Calculated properties

| crystal | symmetry | case | theory | remark | result |
|---|---|---|---|---|---|
| CdIn4As4Se | R3m | (11-20) surface, 4.3 Å film | PET-OMAD-S (machine-learned potential) | - | surface energy per unit area 0.43 J m⁻² |
| CrB-type YGe | Cmcm | uniaxially strained by -3.6% along [100], zero transverse strain | hybrid DFT (HSE06) | - | lowest zone-center optical phonon frequency (negative if imaginary) 116.0 1/cm |
| monoclinic Ba-Zn-Sn compound Ba3Zn2Sn2 | C2/m | Al replacing Zn (AlZn), site fraction 1/8 | DFT-PBEsol | - | electronic DOS in a window of about ±0.4 eV centered on the Fermi energy 0.693 states/eV per atom |
| monoclinic ordered MgHf0.5Ti0.5N2 | P2/m | neutral Mg monovacancy (VMg) (site 1 of 2), 32 atoms per supercell, pure elements as reference | hybrid DFT (HSE06) | doubtful: it includes the strain energy of another functional's geometry | formation enthalpy 6.27 eV |
| tetragonal La-Y-Al compound LaYAl2 (110) | P4/mmm | 20.6 Å thick film | DFT (r2SCAN) | - | average nearest-neighbor distance 3.142 Å; film thickness (nucleus to nucleus) 19.10 Å; shortest interatomic distance 3.083 Å |
| orthorhombic CaY2Se2S2 | Pnma | temperature: 300 | r²SCAN+rVV10 | - | highest principal lattice thermal conductivity (LTC) at room temperature from an r2SCAN phonon BTE calculation 4.25 W m-1 K-1; Tr(κL)/3 of the isotopically pure material at room temperature (BTE, r2SCAN functional) 2.74 W m-1 K-1; τ_4ph⁻¹/τ_tot⁻¹ for heat-carrying modes (r2SCAN-BTE, T = 300 K) 5.9 %; MFP below which phonons contribute 50% of κ_lat at room temperature (r²SCAN, BTE) 21.8 nm; a-axis lattice thermal conductivity at room temperature (r2SCAN, phonon BTE) 2.31 W m-1 K-1; lattice thermal conductivity along the b axis at room temperature (BTE, r2SCAN) 4.25 W m-1 K-1 |
| orthorhombic strontium yttrium iron oxide Sr4Y2Fe6O15 | Fmm2 | - | r²SCAN+U | - | electron effective mass along c 0.83 mₑ; me*[010] 1.1 mₑ; a-axis electron effective mass 2.5 mₑ |
| hexagonal Nb-Ir-In compound NbIrIn | P-62m | - | DFT-PBEsol | - | lowest zone-center optical phonon frequency (negative if imaginary) 75.47 1/cm; ρab (phonon-limited, 300 K) 63.61 micro-ohm cm; phonon-limited electrical resistivity ρc at room temperature 37.53 micro-ohm cm; electron-phonon coupling constant λ 0.445; electron mean free path at room temperature 5.610 nm |